First-principles data

With PBEsol+DMFT, we obtain for tetragonal Ti₂VSi₂ (space group P4/mbm) a γ of 7.750 mJ/(mol K²).
Calculations on tetragonal InMo₄O₆ (space group P4/mbm) with r²SCAN yield a hull distance of 0.0 meV/atom, an atomisation energy per atom of 5.55 eV per atom, a density of states at the Fermi energy of 0.36 per eV per atom, a bare Sommerfeld coefficient of 9.2 mJ/(mol K²) and a density of 7.35 g/cm³.
Calculations on tetragonal MgZr₂Ru₅Si₂ (space group P4/mbm) with r²SCAN yield a hull distance of 34 meV/atom, an atomisation energy per atom of 6.02 eV per atom, a density of states at the Fermi energy of 0.47 per eV per atom, a bare Sommerfeld coefficient of 11.1 mJ/(mol K²) and a density of 8.34 g/cm³.
Calculations on tetragonal ZrCo₂B₂ (space group I4/mmm) with r²SCAN yield a hull distance of 25 meV/atom, an atomisation energy per atom of 6.12 eV per atom, a density of states at the Fermi energy of 0.34 per eV per atom, a bare Sommerfeld coefficient of 4.00 mJ/(mol K²) and a density of 7.50 g/cm³.
With r²SCAN, we obtain for CaNi2P4 (space group Fddd) a hull distance of 29 meV/atom, an atomisation energy per atom of 4.26 eV per atom, a density of states at the Fermi energy of 0.34 per eV per atom, a bare Sommerfeld coefficient of 5.53 mJ/(mol K²) and a density of 4.14 g/cm³.
Calculations on Zr4BN2 (space group Cmcm) with r²SCAN yield a hull distance of 56 meV/atom, an atomisation energy per atom of 6.85 eV per atom, a density of states at the Fermi energy of 0.31 per eV per atom, a bare Sommerfeld coefficient of 5.04 mJ/(mol K²) and a density of 6.72 g/cm³.
With r2SCAN+rVV10, we obtain for melt-quenched amorphous Si–Ca–O–N (29.5 at.% Si, 13.2 at.% Ca, 27.5 at.% O and 29.8 at.% N) (remark: a learned potential made the glass) a phonon entropy S_ph (T = 300 K) of 1.72 k_B per atom and a phonon zero-point energy of 95.6 meV/atom.
With PBEsol+DMFT, we obtain for monoclinic Ti₂NbTe₄ (space group C2/m) (+2.25% (001) biaxial strain) a γ of 39.333 mJ/(mol K²).
With PBEsol+DMFT, we obtain for hexagonal Nb₂RuAl₃ (space group P6₃/mmc) a γ of 11.448 mJ/(mol K²).
With r²SCAN, we obtain for Pd4Ga3Ge (space group R3) a hull distance of 16 meV/atom, an atomisation energy per atom of 4.18 eV per atom, a density of states at the Fermi energy of 0.20 per eV per atom, a bare Sommerfeld coefficient of 3.76 mJ/(mol K²) and a density of 9.85 g/cm³.
Calculations on Mg14TiZn (space group P-6m2) with r²SCAN yield a hull distance of 70 meV/atom, an atomisation energy per atom of 1.84 eV per atom, a density of states at the Fermi energy of 0.44 per eV per atom, a bare Sommerfeld coefficient of 16.6 mJ/(mol K²) and a density of 2.19 g/cm³.
With PBEsol+DMFT, we obtain for monoclinic Ta₃VC₂ (space group Pm) a γ of 4.752 mJ/(mol K²).
Calculations on CsCl-type RuSi with PBEsol+DMFT yield a γ of 0.516 mJ/(mol K²).
With r2SCAN+rVV10, we obtain for trigonal Sn₂Se₃ (space group P3̄m1) a hull distance of 24 meV/atom, an atomisation energy per atom of 3.44 eV per atom, a density of states at the Fermi energy of 0.32 per eV per atom, a bare Sommerfeld coefficient of 3.80 mJ/(mol K²), a density of 6.03 g/cm³ and a SOC-corrected formation energy of -0.427 eV per atom.
With harmonic phonons (r2SCAN, with PBEsol+U's Born charges), we obtain for VS (space group P63/mmc) a r²SCAN-calculated harmonic lattice heat capacity C_v at 298 K of 44.2 J/(mol K).
Calculations on tetragonal NiIn₄ (space group I4₁/a) with PBEsol+DMFT yield a γ of 5.640 mJ/(mol K²).